DFT results

r²SCAN predicts that Ac5Zr2O12 (space group C2/m) has a magnetic moment per atom of 0.05 Bohr magnetons per atom.
r²SCAN predicts that the (1 1 0) surface of Fe4Pt3Ni (space group P4/mmm) (film thickness 7.5 Å) has a magnetic moment per atom of 1.85 Bohr magnetons per atom.